Calculated properties

* Pb3VBr8 (space group R-3m): r2SCAN+U+rVV10 TCW -2.6 K
* orthorhombic CoGaGe (space group #62): DFT-r2SCAN stiffness matrix element C44 40.2 GPa, stiffness matrix element C55 91.2 GPa, stiffness matrix element C66 68.7 GPa
* tetragonal KAgF4 (space group #140): DFT-r2SCAN mean vibrational wavenumber of the K sublattice 140 cm⁻¹, mean vibrational wavenumber of the Ag sublattice 195 cm⁻¹, mean vibrational wavenumber of the F sublattice 277 cm⁻¹
* Rh8Zn5B4 (space group Cmmm): r2SCAN+SOC (remark: The undoped crystal's own electrons and holes change the coefficient by 10 μV/K or more up to 10²¹ per cm³ at 300 K, up to 10²¹ at 600 K and up to 10²¹ at 900 K, and the second set's often at heavier doping and lower temperature too. Those values hang on the overlap, and on giving electrons and holes the same relaxation time. r2SCAN can close a real gap) undoped conductivity σ along lattice vector c divided by scattering time τ at 300 K 480 ×10¹⁸ per Ω m s, undoped conductivity σ along lattice vector c divided by scattering time τ at 600 K 480 ×10¹⁸ per Ω m s, undoped conductivity σ along lattice vector c divided by scattering time τ at 900 K 470 ×10¹⁸ per Ω m s